Simulation summary

Task: estimate the r2SCAN+rVV10 result for the cubic SrMg (110)/trigonal CaMg2Sb2 (0001) interface.
Answer: shortest distance across 2.94 Å and interface dipole 0.21 eV

Q: What does HSE give for Rb2Hg(HF2)F4 (C2/m)?
A: The sizes of the largest moments within atomic spheres (Hg) is 0.35 μB and the sizes of the largest moments within atomic spheres (F) is 0.17 μB.

Q: What does r²SCAN give for Ti10Ga6N (P-31m) (remark: without LO-TO splitting)?
A: The top optical phonon is 475 cm⁻¹.

Task: estimate the r2SCAN+rVV10 result for In4As3P (P-43m).
Answer: bulk modulus 63 GPa

Q: What does r2SCAN with HSE06 band edges give for a magnesium atom occupying a praseodymium lattice site (Mg_{Pr}) in cuspidine-type Ga2Pr4O9 (site multiplicity 4, Wyckoff letter e, coordinates 0.17 0.62 0.57)?
A: The zero phonon line (electron capture at charge 0) is 3.95 eV, the relaxation energy (electron capture at charge 0) is 1.51 eV, the mean phonon energy (electron capture at charge 0) is 50 meV, the lower bound on the Huang Rhys factor (electron capture at charge 0) is 30.2, the classical barrier to nonradiative capture (electron capture at charge 0) is 0.99 eV and the emission peak if radiative (electron capture at charge 0) is 2.44 eV.

Task: estimate the r²SCAN result for NiTa2P (P21/m).
Answer: nearest neighbours (Ni–P) 2.18 Å and nearest neighbours (Ta–P) 2.57 Å

Task: estimate the WC result for ordered Mg0.25Zn0.75Se0.75Te0.25 (P3m1).
Answer: energy of formation -0.72 eV per atom

Q: What does r²SCAN give for a dilute V solute in MnCoP (Pnma) (remark: it replaces Mn)?
A: The heat of solution at saturation is 0.22 eV, the change of volume is 0.8 Å³ per solute atom and the solute moment is 0.3 μB.

Task: estimate the r²SCAN result for ordered Mg0.25Cd0.25Zn0.5Se0.5S0.5 (C2) ((001) plane strained biaxially by -1.5%) (remark: without LO-TO splitting).
Answer: top optical phonon 366 cm⁻¹

Task: estimate the PBE0 result for MgRbN3O6 (R3) (using the CsMgN3O6 cell parameters).
Answer: computed smallest direct gap 5.478 eV

Task: estimate the LDA result for CoB (cobalt monoboride) (Pnma).
Answer: density of states within about 0.2 eV of the Fermi level 0.186 states/eV per atom

Q: What does r2SCAN+rVV10 give for BiCa2BaAs (P4mm)?
A: The electrons per atom (filled shells, As 4s) is 1.8, the band centre from the valence band top (filled shells, As 4s) is -9.09 eV, the electrons per atom (filled shells, As 4p) is 5.0 and the band centre from the valence band top (filled shells, As 4p) is -1.00 eV.

Task: estimate the r2SCAN+rVV10 result for MnAu6Ag2 (C2/m).
Answer: net moment 0.49 μB per atom

Q: What does r2SCAN+rVV10 with HSE06 band edges give for tetragonal CuGaS2 (101) grown on α-CdP2 (110)?
A: The valence offset (film less substrate) is -0.0729 eV and the conduction offset (film less substrate) is -0.00647 eV.

Q: What does r²SCAN give for PtRh4La2Sb3 (P-4m2)?
A: The states at the Fermi level per eV per atom of its element (La 5d) is 0.47, the states at the Fermi level per eV per atom of its element (La 4f) is 0.10, the states at the Fermi level per eV per atom of its element (Rh 4d) is 0.49, the states at the Fermi level per eV per atom of its element (Pt 5d) is 0.45, the states at the Fermi level per eV per atom of its element (Sb 5s) is 0.032 and the states at the Fermi level per eV per atom of its element (Sb 5p) is 0.42.

Task: estimate the rSCAN result for InHg2LiSe2S2 (P-4) (2/2 superlattice).
Answer: hole mass (harmonic mean over directions) 0.335 m_e

Q: What does r2SCAN+rVV10 give for Tl2SrUS4 (P2/m)?
A: The electron density of states mass is 2.2 m_e, the effective density of conduction states at 300 K is 8.3e+19 per cm³, the distance to the next conduction band of its spin is 0.12 eV, the hole mass is 2.6 m_e, the hole density of states mass is 3.7 m_e and the effective density of valence states at 300 K is 1.8e+20 per cm³.

Q: What does HSE give for CaHF (calcium hydride fluoride) (Pmmn)?
A: The volume is 13.6 Å³ per atom.

Task: estimate the r²SCAN result for the LiNaO(102) surface (Pnma).
Answer: surface energy 0.75 J/m²

Q: What does r²SCAN give for CaScNi4 (F-43m)?
A: The permittivity at 633 nm (ε1) is -4.5 and the permittivity at 633 nm (ε2) is 20.

Task: estimate the r²SCAN result for GeV4S8 (F-43m).
Answer: mean linear thermal expansion (100 K) 5.4 ppm/K, mean linear thermal expansion (200 K) 9.8 ppm/K, mean linear thermal expansion (300 K) 11.3 ppm/K, mean linear thermal expansion (400 K) 11.9 ppm/K, mean linear thermal expansion (500 K) 12.2 ppm/K and mean linear thermal expansion (700 K) 12.5 ppm/K

Task: estimate the r²SCAN result for ScTeO3F (Pnna).
Answer: electron Frohlich coupling 4.00, electron polaron binding 270 meV, hole Frohlich coupling 5.62 and mean longitudinal polar phonon 63 meV

Q: What does r2SCAN+rVV10 give for C12H11NO3S2 (P21)?
A: The elastic constant (C46) is 1.1 GPa.

Task: estimate the r²SCAN result for a-Fe–Co–Al–B (39 at.% Fe, 31 at.% Co, 10 at.% Al and 20 at.% B) (remark: a learned potential made the glass; this method failed its lab check).
Answer: vibrational thermal conductivity at 300 K 0.87 W/(m K)